## Ca2Tc6Zn7 in P31m, spin-orbit: if heavy
r²SCAN with the coupling to phonons results
Sommerfeld constant from r2SCAN with any spin-orbit coupling correction included: 23.80 mJ/(mol K²)

## ScHfN2 in R-3m
Eliashberg theory (on r²SCAN's linear response, with PBEsol's spin-orbit correction) results
Sommerfeld constant from r2SCAN with any spin-orbit coupling correction included: 2.95 mJ/(mol K²)
Tc (anisotropic Eliashberg, r2SCAN, any SOC correction included): 1.5 K
total EPC strength: 0.44
Tc (isotropic Migdal–Eliashberg): 1.3 K
r2SCAN London penetration depth λL in the clean limit, including any SOC correction: 35 nm
intrinsic coherence length ξ0 (r²SCAN, SOC-corrected where applicable): 689 nm